When In₃PAsSb (Cm, monoclinic) is calculated with SOGGA, the unit-cell volume (24 atoms) is 695.4 Å³. When Zn2PI (P3m1) is calculated with LDA, the unit-cell volume (Z = 1) is 96.81 Å³. We ran rev-vdW-DF2 on HfH₂Te₂ (C2/m, monoclinic) and found that its unit-cell volume is 251.4 Å³ and its number of formula units Z is 2. We ran r²SCAN on Cs2NaLiZn2Se4 (C222) and found that its unit-cell volume (20 atoms) is 545.5 Å³ and its volume per atom is 27.28 Å³. We ran r²SCAN on BiLiRb₂F₆ (Fm-3m, cubic) and found that its unit-cell volume (40 atoms) is 650.4 Å³ and its volume per atom is 16.26 Å³. We ran r²SCAN on Co₃Sc₂Si₅ (C2/c, monoclinic) and found that its unit-cell volume is 542.0 Å³, its number of formula units Z is 4 and its volume per atom is 13.55 Å³. We ran PBE on V₃HC₂O₂ (P-3m1, trigonal) and found that its unit-cell volume (Z = 1) is 69.44 Å³ and its volume per atom is 8.680 Å³. We ran PBE on TiSi (Fm-3m, cubic) and found that its unit-cell volume is 132.1 Å³ and its number of atoms in the cell is 8. When Al₂Cd₂SiGeO₈F₂ (C2, monoclinic) is calculated with SevenNet-0+D3(BJ) (machine-learned potential), the unit-cell volume (32 atoms) is 354.2 Å³. When TaTe2 (Fmm2) is calculated with HSE06+D3(BJ), the unit-cell volume is 298.1 Å³ and the number of atoms in the cell is 12. When V₂TaH (P6₃/mmc, hexagonal) is calculated with r²SCAN, the unit-cell volume is 192.5 Å³, the number of formula units Z is 4 and the volume per atom is 12.03 Å³. We ran r²SCAN on CoCs₂Cl₄F₂ (I4/mmm, tetragonal) (remark: doubtful: the run may have ended in a false, metastable or unconverged electronic or spin state) and found that its unit-cell volume (18 atoms) is 488.3 Å³. When AlAuCo (P3m1, trigonal) is calculated with SevenNet-0 (machine-learned potential), the unit-cell volume (Z = 1) is 43.13 Å³. We ran PBEsol on Ga₂CdTe₂Se₂ (C2, monoclinic) and found that its unit-cell volume is 397.1 Å³ and its number of formula units Z is 2. When TaAl (P4/nmm) is calculated with r²SCAN, the unit-cell volume is 68.83 Å³ and the number of atoms in the cell is 4. When AlIrS3 (Pna21) is calculated with r2SCAN+rVV10, the unit-cell volume (20 atoms) is 323.0 Å³.